Computed values

| crystal | space group | method | result |
|---|---|---|---|
| In4CoLa | Pmma | r²SCAN | worst-axis resistivity scaling figure of merit ρ0 × λ 69.4 ×10⁻¹⁶ Ω m² |
| Ga2Ti2Y | I4/mmm | r²SCAN | worst-axis resistivity scaling figure of merit ρ0 × λ 24.2 ×10⁻¹⁶ Ω m² |
| AlZnSb2 | I-42d | r2SCAN+rVV10 | worst-axis resistivity scaling figure of merit ρ0 × λ 18.6 ×10⁻¹⁶ Ω m² |
| 6H-BaCrO3 | P63/mmc | r2SCAN+U | worst-axis resistivity scaling figure of merit ρ0 × λ 212 ×10⁻¹⁶ Ω m²; spin polarization of the current 100 % |